Computed values

We ran r²SCAN on Ti2PdAuAl2 (space group P-6m2, #187) and found that its avg. Bader charge (Ti) is 1.27 e, its avg. Bader charge (Pd) is -2.46 e, its avg. Bader charge (Au) is -2.81 e and its avg. Bader charge (Al) is 1.36 e. We ran r²SCAN on Hf3Zr3ZnBi2 (space group P-62m) and found that its avg. Bader charge (Hf) is 0.78 e, its avg. Bader charge (Zr) is 0.98 e, its avg. Bader charge (Zn) is -1.87 e and its avg. Bader charge (Bi) is -1.70 e. We ran r²SCAN+rVV10 on La2IrS (space group R-3m, #166) and found that its avg. Bader charge (La) is 1.58 e, its avg. Bader charge (Ir) is -1.75 e and its avg. Bader charge (S) is -1.40 e. When Ga3Al2 (space group P-1, #2) is calculated with r²SCAN, the avg. Bader charge (Ga) is -0.40 e and the avg. Bader charge (Al) is 0.61 e. We ran r²SCAN on Mg3Co2P2 (space group Cmcm, #63) and found that its avg. Bader charge (Mg) is 1.60 e, its avg. Bader charge (Co) is -0.84 e and its avg. Bader charge (P) is -1.56 e. When BaIn6 (space group Cmcm, #63) is calculated with r²SCAN, the avg. Bader charge (Ba) is 1.23 e and the avg. Bader charge (In) is -0.21 e. When Ra2EuSbO6 (space group Fm-3m, #225) is calculated with r²SCAN, the avg. Bader charge (Ra) is 1.62 e, the avg. Bader charge (Eu) is 2.06 e, the avg. Bader charge (Sb) is 3.01 e and the avg. Bader charge (O) is -1.38 e. We ran r²SCAN on HfZrAu4 (space group P4/mmm, #123) and found that its avg. Bader charge (Hf) is 1.86 e, its avg. Bader charge (Zr) is 1.77 e and its avg. Bader charge (Au) is -0.91 e. When Cr6NiRh5 (space group Immm, #71) is calculated with r²SCAN, the avg. Bader charge (Cr) is 0.77 e, the avg. Bader charge (Ni) is -0.44 e and the avg. Bader charge (Rh) is -0.83 e. We ran r²SCAN on CuTi4S8 (space group F-43m) and found that its avg. Bader charge (Cu) is 0.63 e, its avg. Bader charge (Ti) is 1.84 e and its avg. Bader charge (S) is -1.00 e. When C13H17FO2 (space group C2, #5) is calculated with r²SCAN+rVV10, the avg. Bader charge (C) is 0.13 e, the avg. Bader charge (H) is 0.07 e, the avg. Bader charge (O) is -1.09 e and the avg. Bader charge (F) is -0.70 e. When TaNbCo4 (space group F-43m) is calculated with r²SCAN, the avg. Bader charge (Ta) is 0.91 e, the avg. Bader charge (Nb) is 0.89 e and the avg. Bader charge (Co) is -0.45 e.